{"formula": "MgGaAlO4", "sg": "P4122", "case": "Mg_{Ga} defect", "xc": "r²SCAN, against HSE06's band edges", "acceptor level above the VBM [eV]": 1.67, "depth of the deepest CTL from the closest band edge [eV]": 1.67}
{"formula": "Sb2SiTe4", "sg": "R-3m", "case": "interstitial O", "xc": "a hydrogen-like model (on r²SCAN+rVV10's band mass)", "remark": "a hydrogen-like estimate", "acceptor level above the VBM [eV]": 0.00, "depth of the deepest CTL from the closest band edge [eV]": 0.00}
{"formula": "SnSi2O6", "sg": "C2/c", "case": "F_{i} defect", "xc": "r²SCAN, against HSE06's band edges", "acceptor level above the VBM [eV]": 2.65, "depth of the deepest CTL from the closest band edge [eV]": 2.61}